DFT results

* Zr2TlC (P63/mmc): DFT-r2SCAN ΔE_hull 0.0 meV atom⁻¹, cohesive energy per atom 6.02 eV/atom, density of states at the Fermi level 0.28 per eV per atom, bare Sommerfeld coefficient 2.64 mJ/(mol K²), calculated density 8.93 g/cm3, heat of formation with spin-orbit effects included -0.777 eV/atom; vs experiment: density 9.17 g/cm³ (M2AX (211 MAX phase), theoretical density from lattice parameters)